DFT results

crystal	symmetry	theory	result
orthorhombic Zr$_3$Co$_2$RhCu$_3$Si$_6$	F222, no. 22	MACE-MPA-0 (machine-learned potential)	unit cell volume 853.2 Å³; number of formula units Z 4; volume per atom 14.22 Å³
tetragonal Ti$_3$MoCu$_2$	P4/mmm, no. 123	vdW-DF3-opt2	unit-cell volume 87.67 Å³; number of atoms in the cell 6
orthorhombic In$_4$AsSb$_3$	Cmmm, no. 65	DFT-PBE	cell volume V 432.4 Å³; number of formula units Z 2
rhombohedral Sc$_2$In$_2$YN$_5$	R3m, no. 160	r²SCAN+D3(BJ)-ATM	volume of the conventional unit cell (hexagonal axes) 372.6 Å³; number of formula units Z 3